DFT results

With r2SCAN+rVV10, we obtain for the (100) orthorhombic AlBa2InSe5 surface (No. 36) (terminated by AlBa2InSe5 over AlBa2InSe5, from the bulk band edges) a surface EA of 3.38 eV.
With DFT (r2SCAN), we obtain for tetragonal Al2AuZr2 (No. 127) a 4d orbital population per Zr atom (occupied states) of 3.1, a mean energy of the filled zirconium 4d states measured from the Fermi level of -1.89 eV, a 5d orbital population per Au atom (occupied states) of 9.5, a mean energy of the filled gold 5d states measured from the Fermi level of -5.52 eV, a 3p orbital population per Al atom (occupied states) of 2.4 and a mean energy of the filled aluminum 3p states measured from the Fermi level of -3.02 eV.
With DFT (r2SCAN), we obtain for orthorhombic AlGeNi4 (No. 26) a mean Bader atomic volume of nickel of 12.5 Å3, a mean Bader atomic volume of aluminum of 5.3 Å3 and a mean Bader atomic volume of germanium of 12.6 Å3.
With hybrid DFT (HSE06), we obtain for substitutional Mg on the Cu site (Mg_Cu) in monoclinic CuP3Si2 (No. 9) (remark: further charges may be stable) a (+/0) CTL above the VBM of 0.95 eV and a (+/0) CTL below the CBM of 0.03 eV.
Calculations on the (001) monoclinic Ba2InLaSe4 surface (No. 10) (terminated by half a plane of BaIn over 2 Se) with r2SCAN+rVV10 yield an outward displacement of the outermost In atoms relative to the slab centre of -0.42 Å and an outward displacement of the outermost Ba atoms relative to the slab centre of -0.37 Å.
Calculations on rhombohedral C4Cl3CoO4Pb (No. 146) with HSE06+BSE yield an energy of the first bright exciton of 2.422 eV.
Calculations on tetragonal AlCa2In (No. 123) with DFT (r2SCAN) yield an interband ε_2 averaged over 800–2500 nm of 10.
With DFT (r2SCAN), we obtain for BaPd3Sn (Imma) a Re(ε) at 633 nm of 1.5 and an imaginary permittivity ε″ at 633 nm of 15.
With r2SCANh, we obtain for tetragonal S4SnZn2 (No. 82) a static dielectric constant of 8.6.
Calculations on a two-dimensional (2D) nanosheet of monoclinic Br4MnPb (No. 10) (3L) with r2SCAN+rVV10 yield a surface EA of 3.65 eV.
Calculations on Cl on O's site in SrB2O4 (Pbcn) (site 8d at 0.09 0.24 0.59) with DD-RSH-CAM yield a (+/-) CTL above the VBM of 6.53 eV and a (+/-) CTL below the CBM of 2.84 eV.
With DFT (r2SCAN), we obtain for trigonal AgF6NaSi (No. 163) a ρ of 3.81 g/cm^3, a formation energy ΔE_cp relative to the most competing phases of 19 meV atom⁻¹ and an E_coh of 4.43 eV/atom.
Calculations on La on Zr's site next to Nb on Zr's site in monoclinic ZrO2 (P21/c) with DFT (r2SCAN) (remark: the host may rearrange around La_Zr–Nb_Zr(+2); the host may rearrange around La_Zr(+1)) yield an E_bind for (La_Zr-Nb_Zr)^•• from La_Zr^• + Nb_Zr^• (isolated defects minus complex) of -0.03 eV.
With DFT (r2SCAN), we obtain for the (110) orthorhombic AsO6Y3 surface (No. 36) (terminated by O over As, from the bulk band edges) a surface EA of 1.39 eV.
With HSE06, on the structure from r2SCAN, we obtain for orthorhombic BaO3Zn2 (No. 71) a HSE06 electronic dielectric constant of 4.08.
Calculations on tetragonal GeSr4Te5 (No. 79) with r2SCAN+rVV10 shifted to the HSE06 gap yield an index of refraction at 589 nm for light polarized perpendicular to the c-axis of 2.97 and a n_c(589 nm) of 2.82.